Calculated properties

## Bi2Pd3P (No. 63)
DFT (r2SCAN) results
formation energy from the elements: -0.27 eV per atom

## KBH4 (P42/nmc), Zn substituting for B, 1 in 8
DD-RSH-CAM results
total spin magnetic moment of the cell: 1 μ_B
maximum site-projected spin moment: 0.154 μ_B

## CdGeSe3 (C222)
r2SCAN+rVV10 results
calculated band gap: 1.26 eV

## CdNiF6 (No. 148), +1% uniaxial strain along [0001]
hybrid DFT (HSE06) results
calculated smallest valence-to-conduction band gap at the same k-point: 3.851 eV
hole conductivity effective mass (directional harmonic mean): 3.303 m_e

## La2PaN4 (Pbam)
DFT (r2SCAN) results
magnetic moment: 0.00 μ_B/atom

## L10 ZnNi, CB electrons
r2SCAN+SOC results
remark: The undoped crystal's own electrons and holes change the coefficient by 10 μV/K or more up to 10²¹ per cm³ at 300 K, up to 10²¹ at 600 K and up to 10²¹ at 900 K, and the second set's often at heavier doping and lower temperature too. Those values hang on the overlap, and on giving electrons and holes the same relaxation time
maximum PF/τ at 300 K: 0.97 ×10¹⁰ W/(m K² s)
maximum PF/τ at 600 K: 4.0 ×10¹⁰ W/(m K² s)
maximum PF/τ at 900 K: 9.8 ×10¹⁰ W/(m K² s)

## stibnite Sb2S3 (No. 62), chlorine substitutional on sulfur (Cl_S), site 4c at 0.38 0.25 0.56
hybrid DFT (HSE06) results
(+1/−1) transition level above the valence band: 1.49 eV
(+1/−1) transition level below the conduction band: 0.35 eV

## InY3N (No. 194)
DFT (r2SCAN) results
interstitial electron count per f.u.: 0.05

## Pd7Ge2Te (I4/mmm)
DFT (r2SCAN) results
atomic volume: 16.5 Å^3/atom

## Cu2O4Se-II
hybrid DFT (HSE06) results
maximum absolute local magnetic moment on Cu (atomic-sphere integration): 0.74 μ_B
maximum absolute local magnetic moment on O (atomic-sphere integration): 0.15 μ_B
measured: Cu2O4Se (P213): ordered moment = 0.61 μB (for Cu, total ordered moment per Cu, two-sublattice ferrimagnetic model, neutron powder diffraction)

## In4As2Se3 (No. 1)
r2SCAN+rVV10 results
calculated band gap: 0.86 eV

## Sn4Te3S (Pmn21), 119Sn Mössbauer spectrum
r2SCAN+rVV10 results
site-averaged isomer shift δ_IS (CaSnO3 or SnO2 reference): 3.51 mm/s